First-principles data

NiClF₃ (space group P1) by HSE06 => calculated bandgap 1.03 eV
ZrRb₂Cl₆ (space group R3̄), +3.6% biaxial strain in the (11-20) plane by PET-MAD-S 1.6+D3(BJ) (machine-learned potential) => lowest zone-centre optic mode frequency (negative when imaginary) 14.58 1/cm
Bi₂Ag₂Pd₅ (space group C2/m) by r²SCAN => calculated bandgap 0.00 eV
TiSrBaSeS₃ (space group P2₁) by MACE-MPA-0 (machine-learned potential) => formation energy per atom -1.77 eV atom⁻¹